Simulation summary

Crystal  Space group  System  Functional  Result
SbBO3  Cc  -  r²SCAN+rVV10  B quadrupolar coupling constant CQ (absolute value) 2.58 MHz; highest ν_NQR(B) 1.29 MHz
Rb3NaMn2Br9  P-3m1  -  r²SCAN+U+rVV10  magnetic moment at the Mn site 4.30 Bohr magnetons
BaZnGa3  I4mm  -  r2SCAN meta-GGA  reflectance dip wavelength 470 nm; reflectance at the dip minimum 54 %
NaMoGa2F6  Fm-3m  -  r2SCAN meta-GGA  electron effective mass m* 0.53 m_e
WRu8  I4/mmm  sheared by +4.5% between the [001] and [110] axes  r2SCAN meta-GGA  calculated Eg 0.00 eV
SrGe2O5  P-1  positive charge carriers (holes)  HSE06 + SOC  maximum power factor divided by relaxation time at 300 K 15 ×10¹⁰ W/(m K² s); maximum power factor divided by relaxation time at 600 K 20 ×10¹⁰ W/(m K² s); maximum power factor divided by relaxation time at 900 K 21 ×10¹⁰ W/(m K² s)
tetragonal LaCuOS(001)/tetragonal Ba2ZnN2(001) stack  -  -  r²SCAN+rVV10 with HSE06 band edges  valence band discontinuity ΔEv (positive if higher in the film) -0.74 eV; conduction band discontinuity ΔEc (positive if higher in the film) 0.94 eV
WMo3Se4S4  P3m1  temperature: 600 K  r²SCAN+rVV10  median mean free path of heat-carrying phonons 66 nm; v_median of heat-carrying phonons 3.2 km s⁻¹; median relaxation time τ of the heat carriers 16 ps
ordered Hf0.75Zr0.25S2  R-3m  iron incorporated on the hafnium sublattice  r²SCAN+rVV10 with HSE06 band edges  ZPL energy for electron capture by the +1 charge state 1.32 eV; relaxation energy E_rel (electron capture, initial charge +1) 0.28 eV; mean phonon energy ħω for electron capture at q = +1 33 meV; HR factor S, lower limit (e⁻ capture, charge state +1) 8.4; classical barrier for nonradiative electron capture in the +1 charge state 0.95 eV; luminescence peak if a centre of charge +1 captures an electron radiatively 1.04 eV
BaTbAgS3  C2/m  -  r²SCAN+rVV10  elastic constant C46 -2.8 GPa
BaZnO2  P3121  -  PBEsol, with the gap widened to HSE06's  electronic part of the relative permittivity after widening the bandgap to that of HSE06 3.7; static relative permittivity εr with the bandgap opened to match HSE06 15.0
K3InI4  I4/mmm  [100] axis strained uniaxially by +3%  DFT-LDA  total energy per atom referenced to zero strain 4.228 meV atom⁻¹; σ (uniaxial, tension positive) 1.068 GPa
Rb3KAg2Sb2  Pm  Mössbauer signal from 121Sb nuclei  r²SCAN+rVV10  average Mössbauer isomer shift (IS) referenced to InSb 1.08 mm/s
Ag3Sb3O6(PO4)2  P21/c  -  r2SCAN meta-GGA  bulk-to-shear modulus ratio 1.99; compressional wave velocity 5.73 km s⁻¹; vt 3.15 km s⁻¹; mean sound speed 3.51 km s⁻¹; Debye temperature TD 451 K; minimum lattice thermal conductivity 1.2 W m-1 K-1
Ac2Zn6Si3  P-62m  -  r2SCAN meta-GGA  volume-normalised absorption cross-section of a small spherical particle in water over 400–700 nm 8.3 μm²/μm³; volume-normalised absorption cross-section of a small spherical particle in water over 700–1350 nm 2.8 μm²/μm³
Cr3BeN  Cmcm  -  r2SCAN meta-GGA  atomic volume 10.2 Å3/atom
cubic MgS(100) with a L21 Co2FeAl(100) overlayer  -  -  r²SCAN+rVV10  shortest nearest-neighbor distance across the interface 2.25 Å; interface dipole Δ 1.35 eV
Pt2CuGe4  R-3m  -  r2SCAN meta-GGA  real part of the dielectric constant at a wavelength of 633 nm -12; imaginary part of the dielectric constant at a wavelength of 633 nm 17
AuSb2Te  R-3m  -  r²SCAN+rVV10  real part of the dielectric constant at a wavelength of 633 nm -31; imaginary part of the dielectric constant at a wavelength of 633 nm 12
LiTa3O8  P21/c  -  r2SCAN meta-GGA  electron Fröhlich coupling constant 3.61; e⁻ polaron binding energy 309 meV; mean longitudinal optical phonon energy 81 meV
TlCrSnCl6  P312  -  r²SCAN+U+rVV10 shifted to the HSE06 gap  calculated absorption edge offset above Eg 0.08 eV; absorption threshold for vertical transitions at α = 10 μm⁻¹ 3.59 eV; linear absorption coefficient (direct transitions, 589 nm) 0.00 per μm; ideal solar conversion efficiency of a 0.5 micron thick PV cell without phonon-assisted absorption 6.5 %
CaLaSb  I4/mmm  -  r²SCAN+rVV10  incompressibility 51 GPa
Ti36SnSi17N18  P-6m2  -  r2SCAN meta-GGA  density 4.81 g cm⁻³; energy relative to competing phases 67 meV atom⁻¹; atomisation energy per atom 5.98 eV atom⁻¹; electronic DOS g(EF) 0.34 per eV per atom
TiMnCo4  F-43m  (001) in-plane biaxial strain of +3%  LDA (VWN)  net magnetization 1.29 μ_B/atom
GaCr(BO3)2  R-3  -  r²SCAN+U  300 K effective density of valence-band states NV 5.6e+20 per cm³; valence-band separation Ev1 − Ev2 within the VBM spin channel 0.33 eV; energy offset to the valence-band maximum of the other spin channel 0.79 eV
Ba2Co2Ge2C  P-1  -  r2SCAN meta-GGA  4p-projected electron count per Ge site in the occupied bands 3.4; occupied Ge 4p band center relative to the Fermi level -2.44 eV; 2p-projected electron count per C site in the occupied bands 3.4; occupied C 2p band center relative to the Fermi level -3.58 eV
MgFe2B6  Immm  -  r2SCAN meta-GGA  average Bader volume per Mg atom 5.5 Å³; average Bader volume per Fe atom 8.9 Å³; average Bader volume per B atom 8.8 Å³
CsAgSnCl6  P312  -  HSE06+BSE  ground-state direct-exciton binding energy 1.552 eV
Ca2WSeO8  P2/c  [100] axis strained uniaxially by +0.75%  DFT (PBEsol)  electron effective mass m* 1.07 m_e
Li2SnS3  C2/c  -  r2SCAN meta-GGA  average Bader volume per Li atom 3.8 Å³; average Bader volume per Sn atom 14.1 Å³; average Bader volume per S atom 29.3 Å³
Na2PmHoSe4  P2/m  -  r²SCAN+rVV10 shifted to the HSE06 gap  static refractive index n(0) 2.39; electronic dielectric constant 5.70; refractive index at 589 nm 2.56; birefringence in the long-wavelength limit 0.140; Δn(589 nm) 0.192; absorption threshold for vertical transitions at α = 1 μm⁻¹ 3.36 eV
LiGdW2O8  P-1  -  r2SCAN meta-GGA  average Bader volume per Li atom 3.5 Å³; average Bader volume per Gd atom 14.2 Å³; average Bader volume per W atom 9.1 Å³; average Bader volume per O atom 14.4 Å³